{"compound": "W₇Nb₂", "space_group": "P3̄m1", "method": "optPBE-vdW", "unit cell volume [Å³]": 149.4, "number of formula units Z": 1}
{"compound": "ordered Ga₀.₅Al₀.₅P₀.₅Sb₀.₅", "space_group": "Cm", "method": "PET-MAD-S 1.6 (machine-learned potential)", "cell volume V [Å³]": 391.9, "number of atoms in the cell": 16}
{"compound": "Ni₄PtMn₅", "space_group": "P4/mmm", "method": "SevenNet-0 (machine-learned potential)", "cell volume V [Å³]": 130.4, "number of formula units Z": 1}
{"compound": "ordered In₀.₇₅Ga₀.₂₅N", "space_group": "P4̄3m", "method": "PET-OMat-S+D3(BJ) (machine-learned potential)", "unit cell volume (8 atoms) [Å³]": 116.7}
{"compound": "CoP₂O₆", "space_group": "C2/c", "method": "MACE-MPA-0 (machine-learned potential)", "volume of the conventional unit cell [Å³]": 430.6, "number of atoms in the cell": 36, "volume per atom [Å³]": 11.96}
{"compound": "ordered Ta₀.₅Nb₀.₅N", "space_group": "P6̄", "method": "PW91", "volume of the unit cell (12 atoms) [Å³]": 139.4}
{"compound": "TaCsO₂F₂", "space_group": "P4/mmm", "method": "r²SCAN+rVV10", "conventional cell volume (Z = 1) [Å³]": 100.1}
{"compound": "Ni₂Au₃Ba", "space_group": "P6/mmm", "method": "SevenNet-0 (machine-learned potential)", "unit-cell volume (6 atoms) [Å³]": 117.0}